{"formula": "K3CrPu2S6", "sg": "C2/m", "xc": "r²SCAN", "volume of the unit cell (24 atoms) [Å³]": 603.4}